formula & symmetry & case & functional & work function Φ [eV] \\
\hline
ZrGaY₄S₄ (110) & I4/m & - & GGA-PBEsol & 2.5 \\
Ba2SrCu3O7 & Pmmm & (101) surface & r²SCAN & 4.1 \\
SnZn₃Ba (110) & I4mm & - & r²SCAN & 3.3 \\
C15 Co₂Y (111) & - & Y-terminated, with 3 Co beneath & r²SCAN & 2.4 \\